First-principles data

With r2SCAN, we obtain for RbGeB3O7 (space group Pna2_1) (remark: signs depend on the cell's orientation) a bare electronic contribution to r33 of 0.74 pm/V, a bare electronic contribution to r23 of -0.46 pm/V, a bare electronic contribution to r51 of -0.24 pm/V, a bare electronic contribution to r42 of -0.44 pm/V and a bare electronic contribution to r13 of -0.25 pm/V.
With r2SCAN, we obtain for AgCuIn2Sn2S8 (space group Imm2) (remark: signs depend on the cell's orientation) a bare electronic contribution to r33 of -1.60 pm/V, a bare electronic contribution to r23 of 2.04 pm/V, a bare electronic contribution to r13 of -1.07 pm/V, a bare electronic contribution to r51 of -1.05 pm/V and a bare electronic contribution to r42 of 2.02 pm/V.
With r2SCAN, we obtain for half-Heusler VCoSn (remark: signs depend on the cell's orientation) a bare electronic contribution to r41 of -1.13 pm/V.
With r2SCAN and r2SCAN+rVV10, we obtain for BaAu2SiSe3S (space group P1) (remark: signs depend on the cell's orientation) a bare electronic contribution to r21 of -1.13 pm/V, a bare electronic contribution to r31 of 1.06 pm/V, a bare electronic contribution to r62 of -0.98 pm/V, a bare electronic contribution to r53 of 0.87 pm/V, a bare electronic contribution to r12 of -0.28 pm/V and a bare electronic contribution to r22 of 0.13 pm/V.
Calculations on calcium hafnate (space group P4mm) with r2SCAN (remark: signs depend on the cell's orientation) yield a bare electronic contribution to r51 of -0.74 pm/V, a bare electronic contribution to r33 of -0.45 pm/V and a bare electronic contribution to r13 of -0.71 pm/V.
With r2SCAN, we obtain for Sr2Zn2O2TeSe (space group P3m1) (remark: signs depend on the cell's orientation) a bare electronic contribution to r33 of -1.24 pm/V, a bare electronic contribution to r51 of -0.34 pm/V, a bare electronic contribution to r13 of -0.27 pm/V and a bare electronic contribution to r22 of -0.18 pm/V.
Calculations on ordered Cd0.2Zn0.8Te (space group P3m1) with r2SCAN and r2SCAN+rVV10 (remark: signs depend on the cell's orientation) yield a bare electronic contribution to r33 of -4.41 pm/V, a bare electronic contribution to r13 of 1.55 pm/V, a bare electronic contribution to r51 of 1.50 pm/V and a bare electronic contribution to r22 of 0.09 pm/V.
Calculations on InAlS3 (space group Cmc21) with r2SCAN and r2SCAN+rVV10 (remark: signs depend on the cell's orientation) yield a bare electronic contribution to r23 of -0.85 pm/V, a bare electronic contribution to r13 of -0.40 pm/V, a bare electronic contribution to r42 of -0.70 pm/V, a bare electronic contribution to r33 of -0.36 pm/V and a bare electronic contribution to r51 of -0.40 pm/V.
Calculations on the bismuth magnesium indium oxide BiMg2InO6 (space group R3) with r2SCAN (remark: signs depend on the cell's orientation) yield a bare electronic contribution to r13 of -0.24 pm/V, a bare electronic contribution to r11 of -1.37 pm/V, a bare electronic contribution to r33 of -2.81 pm/V, a bare electronic contribution to r22 of 1.02 pm/V, a bare electronic contribution to r41 of 0.00 pm/V and a bare electronic contribution to r51 of -0.24 pm/V.
Calculations on the cadmium beryllium selenide CdBeSe2 (space group Pna2_1) with r2SCAN (remark: signs depend on the cell's orientation) yield a bare electronic contribution to r33 of 2.07 pm/V, a bare electronic contribution to r23 of -1.01 pm/V, a bare electronic contribution to r42 of -1.02 pm/V, a bare electronic contribution to r51 of -0.60 pm/V and a bare electronic contribution to r13 of -0.63 pm/V.
Calculations on the strontium bismuth oxide Sr6Bi2O11 (space group P1) with r2SCAN (remark: signs depend on the cell's orientation) yield a bare electronic contribution to r31 of 0.46 pm/V, a bare electronic contribution to r43 of 0.61 pm/V, a bare electronic contribution to r32 of 0.60 pm/V, a bare electronic contribution to r41 of -0.39 pm/V, a bare electronic contribution to r63 of -0.40 pm/V and a bare electronic contribution to r22 of -0.15 pm/V.
With r2SCAN, we obtain for Mg2Zn3SeS4 (space group I-4m2) (remark: signs depend on the cell's orientation) a bare electronic contribution to r13 of 0.99 pm/V and a bare electronic contribution to r51 of 1.01 pm/V.
Calculations on PZT 80/20 (space group Cm) with r2SCAN (remark: signs depend on the cell's orientation) yield a bare electronic contribution to r11 of 0.86 pm/V, a bare electronic contribution to r53 of 0.66 pm/V, a bare electronic contribution to r33 of -0.24 pm/V, a bare electronic contribution to r42 of -0.36 pm/V, a bare electronic contribution to r23 of -0.36 pm/V and a bare electronic contribution to r31 of 0.63 pm/V.
With r2SCAN, we obtain for the barium aluminum oxide BaAl4O7 (space group Pmn2_1) (remark: signs depend on the cell's orientation) a bare electronic contribution to r33 of 0.06 pm/V, a bare electronic contribution to r13 of 0.02 pm/V, a bare electronic contribution to r23 of -0.08 pm/V, a bare electronic contribution to r51 of 0.02 pm/V and a bare electronic contribution to r42 of -0.08 pm/V.
With r2SCAN and r2SCAN+rVV10, we obtain for TiP2Se6 (space group R3) (remark: signs depend on the cell's orientation) a bare electronic contribution to r22 of -0.44 pm/V, a bare electronic contribution to r33 of -1.49 pm/V, a bare electronic contribution to r41 of 0.00 pm/V, a bare electronic contribution to r13 of 0.05 pm/V, a bare electronic contribution to r11 of -0.04 pm/V and a bare electronic contribution to r51 of 0.08 pm/V.
With r2SCAN and r2SCAN+rVV10, we obtain for InAl3Sb4 (space group P-43m) (remark: signs depend on the cell's orientation) a bare electronic contribution to r41 of -3.02 pm/V.
With r2SCAN, we obtain for BaSrCaSeO6 (space group F-43m) (remark: signs depend on the cell's orientation) a bare electronic contribution to r41 of 0.15 pm/V.
With r2SCAN and r2SCAN+rVV10, we obtain for chalcopyrite MgSnSb2 (remark: signs depend on the cell's orientation) a bare electronic contribution to r63 of -7.61 pm/V and a bare electronic contribution to r41 of -7.11 pm/V.
Calculations on ordered Hg0.5Zn0.5S (space group Pmn2_1) with r2SCAN (remark: signs depend on the cell's orientation) yield a bare electronic contribution to r51 of -2.98 pm/V, a bare electronic contribution to r13 of -3.00 pm/V, a bare electronic contribution to r23 of 3.37 pm/V, a bare electronic contribution to r42 of 3.56 pm/V and a bare electronic contribution to r33 of 0.68 pm/V.
Calculations on AgCuAl2Te4 (space group I-4) with r2SCAN and r2SCAN+rVV10 (remark: signs depend on the cell's orientation) yield a bare electronic contribution to r41 of 2.58 pm/V, a bare electronic contribution to r63 of 2.55 pm/V, a bare electronic contribution to r51 of -0.51 pm/V and a bare electronic contribution to r13 of -0.51 pm/V.
With r2SCAN, we obtain for SrLa3MgAlO8 (space group Amm2) (remark: signs depend on the cell's orientation) a bare electronic contribution to r42 of 0.46 pm/V, a bare electronic contribution to r33 of -0.40 pm/V, a bare electronic contribution to r23 of 0.49 pm/V, a bare electronic contribution to r13 of 0.25 pm/V and a bare electronic contribution to r51 of 0.24 pm/V.
With r2SCAN, we obtain for BiB2O4(OH) (space group P3_1) (remark: signs depend on the cell's orientation) a bare electronic contribution to r33 of -0.52 pm/V, a bare electronic contribution to r13 of -0.31 pm/V, a bare electronic contribution to r22 of 0.74 pm/V, a bare electronic contribution to r51 of -0.31 pm/V, a bare electronic contribution to r11 of -0.33 pm/V and a bare electronic contribution to r41 of 0.00 pm/V.
With r2SCAN and r2SCAN+rVV10, we obtain for tungsten disulphide (space group P-6m2) (remark: signs depend on the cell's orientation) a bare electronic contribution to r22 of -0.15 pm/V.
With r2SCAN, we obtain for Na2PdS2 (space group Cmc21) (remark: signs depend on the cell's orientation) a bare electronic contribution to r51 of -2.75 pm/V, a bare electronic contribution to r33 of -0.94 pm/V, a bare electronic contribution to r13 of -1.57 pm/V, a bare electronic contribution to r23 of 0.33 pm/V and a bare electronic contribution to r42 of 0.28 pm/V.
With r2SCAN, we obtain for Na3LiP2O7 (space group C2221) (remark: signs depend on the cell's orientation) a bare electronic contribution to r52 of 0.08 pm/V, a bare electronic contribution to r41 of 0.08 pm/V and a bare electronic contribution to r63 of 0.08 pm/V.